We ran PBE on PdNi (C2/m, monoclinic) and found that its volume of the unit cell (Z = 4) is 106.1 Å³. When InSe (Pnnm, orthorhombic) is calculated with r2SCAN, the unit cell volume is 221.3 Å³, the number of atoms in the cell is 8 and the volume per atom is 27.66 Å³. We ran r²SCAN+rVV10 on GaZn₂CuTe₄ (I-42m, tetragonal) and found that its unit cell volume (Z = 2) is 439.8 Å³. We ran r2SCAN on Sr2Cr3As2O2 (I4/mmm) and found that its unit cell volume (Z = 2) is 306.2 Å³. We ran PBEsol on In₃P₂As (Pmm2, orthorhombic) and found that its unit cell volume is 315.6 Å³ and its number of formula units Z is 2. When HfNiBC (P4/nmm) is calculated with r2SCAN, the volume of the conventional unit cell (8 atoms) is 83.28 Å³. When Ni₃ScB₂ (P6/mmm, hexagonal) is calculated with PET-OMat-S (machine-learned potential), the unit-cell volume (Z = 1) is 62.72 Å³. We ran LDA on MgGeAs₂ (I-42d, tetragonal) and found that its cell volume V (16 atoms) is 382.4 Å³.